First-principles data

## Sr-åkermanite (strontium magnesium disilicate) in P4̄2₁m
r2SCAN meta-GGA results
refractive index n⊥ for polarisation normal to c: 1.643
index of refraction for c-polarized light: 1.656

## monoclinic gallium(III) sulfide in Cm
r2SCAN meta-GGA results
RI for light linearly polarised in the direction θ = 82° (from z), φ = 180° (from x): 2.143
RI for light linearly polarised in the direction θ = 8° (from z), φ = 0° (from x): 2.244
index of refraction for b-polarized light: 2.269

## tetragonal CaCu₂GeS₄ in I4̄2m
r2SCAN meta-GGA results
refractive index n⊥ for polarisation normal to c: 2.608
index of refraction for c-polarized light: 2.557

## triclinic ZnGa₂Te₂Se₂ in P1
r2SCAN meta-GGA results
RI for light linearly polarised in the direction θ = 90° (from z), φ = −177° (from x): 2.792
RI for light linearly polarised in the direction θ = 56° (from z), φ = 93° (from x): 2.799
RI for light linearly polarised in the direction θ = 34° (from z), φ = −87° (from x): 2.912